First-principles data

Calculations on monoclinic AlTaO₄ (aluminum tantalate) (space group C2/m) with r²SCAN yield an electron Frohlich coupling of 3.06, an electron polaron binding of 290 meV, an electron polaron mass of 3.8 m_e, a hole Frohlich coupling of 4.22, a hole polaron binding of 407 meV and a mean longitudinal polar phonon of 91 meV.
Calculations on hexagonal Y₃CuGeSe₇ (space group P6₃) with r²SCAN yield an electron Frohlich coupling of 0.958, an electron polaron binding of 24 meV, an electron polaron mass of 0.56 m_e, a hole Frohlich coupling of 1.32, a hole polaron binding of 33 meV and a hole polaron mass of 1.1 m_e.
With r²SCAN, we obtain for alpha-BBO an electron Frohlich coupling of 3.48, an electron polaron binding of 165 meV, an electron polaron mass of 1.3 m_e, a hole Frohlich coupling of 9.29 and a mean longitudinal polar phonon of 45 meV.
With r²SCAN, we obtain for monoclinic Mg₂Si₂As₃P (space group C2) an electron Frohlich coupling of 0.249, an electron polaron binding of 12 meV, an electron polaron mass of 0.37 m_e, a hole Frohlich coupling of 0.255, a hole polaron binding of 12 meV and a hole polaron mass of 0.35 m_e.
Calculations on SrGaSbO5 (space group C2/c) with r²SCAN yield an electron Frohlich coupling of 1.85, an electron polaron binding of 107 meV, an electron polaron mass of 0.49 m_e, a hole Frohlich coupling of 5.77 and a mean longitudinal polar phonon of 56 meV.
Calculations on orthorhombic RbCdAuS₂ (space group Pcca) with r2SCAN+rVV10 and r2SCAN yield an electron Frohlich coupling of 1.80, an electron polaron binding of 35 meV, an electron polaron mass of 0.58 m_e, a hole Frohlich coupling of 2.67, a hole polaron binding of 53 meV and a hole polaron mass of 1.6 m_e.
Calculations on cubic CoAsS (cobalt sulfarsenide) (space group P2₁3) with r²SCAN yield an electron Frohlich coupling of 0.359, an electron polaron binding of 14 meV, an electron polaron mass of 4.1 m_e, a hole Frohlich coupling of 0.131, a hole polaron binding of 5.2 meV and a hole polaron mass of 0.53 m_e.
With r²SCAN, we obtain for Ho2Zn(SO4)2(TeO3)2 (space group P-1) an electron Frohlich coupling of 5.48, an electron polaron binding of 325 meV, a hole Frohlich coupling of 7.82 and a mean longitudinal polar phonon of 55 meV.
With r²SCAN, we obtain for pseudocubic Si₃P₄ (space group P4̄3m) an electron Frohlich coupling of 0.121, an electron polaron binding of 6.2 meV, an electron polaron mass of 0.46 m_e, a hole Frohlich coupling of 0.109, a hole polaron binding of 5.6 meV and a hole polaron mass of 0.48 m_e.
With r²SCAN, we obtain for tetragonal NiSi₃P₄ (space group I4̄2m) an electron Frohlich coupling of 0.146, an electron polaron binding of 5.5 meV, an electron polaron mass of 0.56 m_e, a hole Frohlich coupling of 0.111, a hole polaron binding of 4.1 meV and a hole polaron mass of 0.30 m_e.
With r²SCAN, we obtain for monoclinic Ga₂SeS₂ (space group Cc) an electron Frohlich coupling of 0.742, an electron polaron binding of 23 meV, an electron polaron mass of 0.29 m_e, a hole Frohlich coupling of 1.78, a hole polaron binding of 58 meV and a mean longitudinal polar phonon of 31 meV.
Calculations on hexagonal InTe (indium monotelluride) (space group P6₃/mmc) with r2SCAN+rVV10 and r2SCAN yield an electron Frohlich coupling of 0.322, an electron polaron binding of 6.6 meV, an electron polaron mass of 0.29 m_e, a hole Frohlich coupling of 0.379, a hole polaron binding of 7.8 meV and a hole polaron mass of 0.23 m_e.
With r2SCAN+rVV10 and r2SCAN, we obtain for rhombohedral Hf₃TiS₈ (space group R3̄m) an electron Frohlich coupling of 1.70, an electron polaron binding of 56 meV, an electron polaron mass of 0.88 m_e and a mean longitudinal polar phonon of 32 meV.
Calculations on monoclinic Na₂MgGeO₄ (space group Pc) with r²SCAN yield an electron Frohlich coupling of 1.90, an electron polaron binding of 128 meV, an electron polaron mass of 0.59 m_e, a hole Frohlich coupling of 7.54 and a mean longitudinal polar phonon of 66 meV.
With r²SCAN, we obtain for Zr2Pd2GaBi (space group I-42d) an electron Frohlich coupling of 0.163, an electron polaron binding of 4.0 meV, an electron polaron mass of 0.63 m_e, a hole Frohlich coupling of 0.208, a hole polaron binding of 5.2 meV and a hole polaron mass of 1.0 m_e.
With r²SCAN, we obtain for triclinic Y₃CuO₆ (space group P1̄) an electron Frohlich coupling of 3.38, an electron polaron binding of 203 meV, an electron polaron mass of 5.4 m_e and a mean longitudinal polar phonon of 57 meV.
With r²SCAN, we obtain for La2MoO6 (space group I41/acd) an electron Frohlich coupling of 5.88, a hole Frohlich coupling of 5.54 and a mean longitudinal polar phonon of 55 meV.
With r²SCAN, we obtain for hexagonal BaGa(BO₃)F₂ (space group P6₃/m) an electron Frohlich coupling of 3.18, an electron polaron binding of 156 meV, an electron polaron mass of 0.98 m_e, a hole Frohlich coupling of 10.3 and a mean longitudinal polar phonon of 47 meV.
With r2SCAN+rVV10 and r2SCAN, we obtain for orthorhombic Cs₂SiP₂ (space group Ibam) an electron Frohlich coupling of 1.87, an electron polaron binding of 43 meV, an electron polaron mass of 1.1 m_e, a hole Frohlich coupling of 2.14, a hole polaron binding of 47 meV and a hole polaron mass of 1.2 m_e.
With r²SCAN, we obtain for Ba2MoO3F4 (space group Cc) an electron Frohlich coupling of 9.17, a hole Frohlich coupling of 16.7 and a mean longitudinal polar phonon of 47 meV.
Calculations on SrCaZnSbAs (space group Cmc21) with r2SCAN+rVV10 and r2SCAN yield an electron Frohlich coupling of 0.698, an electron polaron binding of 16 meV, an electron polaron mass of 0.37 m_e, a hole Frohlich coupling of 0.566, a hole polaron binding of 13 meV and a hole polaron mass of 0.26 m_e.
With r²SCAN, we obtain for antifluorite Na2S (space group Fm-3m) an electron Frohlich coupling of 1.62, an electron polaron binding of 61 meV, an electron polaron mass of 0.42 m_e, a hole Frohlich coupling of 5.35, a hole polaron binding of 213 meV and a mean longitudinal polar phonon of 37 meV.
Calculations on BiCdS2Cl (space group Pnma) with r²SCAN yield an electron Frohlich coupling of 1.71, an electron polaron binding of 48 meV, a hole Frohlich coupling of 4.24, a hole polaron binding of 125 meV and a mean longitudinal polar phonon of 28 meV.
With r²SCAN, we obtain for tetragonal GaAlTeO₆ (space group P4₂nm) an electron Frohlich coupling of 1.31, an electron polaron binding of 112 meV, an electron polaron mass of 0.45 m_e, a hole Frohlich coupling of 2.62, a hole polaron binding of 229 meV and a hole polaron mass of 2.4 m_e.
With r²SCAN, we obtain for trigonal CaMg₂AsP (space group P3m1) an electron Frohlich coupling of 0.936, an electron polaron binding of 35 meV, an electron polaron mass of 0.52 m_e, a hole Frohlich coupling of 0.856, a hole polaron binding of 32 meV and a hole polaron mass of 0.50 m_e.
Calculations on rhombohedral KSbO₃ (potassium metaantimonate) (space group R3̄) with r²SCAN yield an electron Frohlich coupling of 2.06, an electron polaron binding of 121 meV, an electron polaron mass of 0.68 m_e, a hole Frohlich coupling of 8.42 and a mean longitudinal polar phonon of 58 meV.
Calculations on monoclinic YSbSe₃ (space group P2₁/m) with r2SCAN+rVV10 and r2SCAN yield an electron Frohlich coupling of 1.17, an electron polaron binding of 29 meV, an electron polaron mass of 0.82 m_e, a hole Frohlich coupling of 1.22, a hole polaron binding of 30 meV and a hole polaron mass of 0.86 m_e.
Calculations on rhombohedral BiSiSe₃ (space group R3̄) with r2SCAN+rVV10 and r2SCAN yield an electron Frohlich coupling of 0.642, an electron polaron binding of 12 meV, an electron polaron mass of 0.21 m_e, a hole Frohlich coupling of 1.14, a hole polaron binding of 23 meV and a hole polaron mass of 0.67 m_e.
Calculations on monoclinic YCuSe₂ (space group C2/m) with r²SCAN yield an electron Frohlich coupling of 1.21, an electron polaron binding of 33 meV, an electron polaron mass of 1.2 m_e, a hole Frohlich coupling of 0.951, a hole polaron binding of 26 meV and a hole polaron mass of 0.68 m_e.
With r²SCAN, we obtain for rhombohedral Ca₂NBr (calcium nitride bromide) (space group R3̄m) an electron Frohlich coupling of 1.91, an electron polaron binding of 95 meV, an electron polaron mass of 0.89 m_e and a mean longitudinal polar phonon of 49 meV.
With r2SCAN+rVV10 and r2SCAN, we obtain for monoclinic KNdSiS₄ (space group P2₁) an electron Frohlich coupling of 3.27, an electron polaron binding of 97 meV, an electron polaron mass of 3.3 m_e and a mean longitudinal polar phonon of 28 meV.
Calculations on SrScO(BO3) (space group Pnma) with r²SCAN yield an electron Frohlich coupling of 5.24, an electron polaron binding of 391 meV, a hole Frohlich coupling of 5.15, a hole polaron binding of 371 meV and a mean longitudinal polar phonon of 68 meV.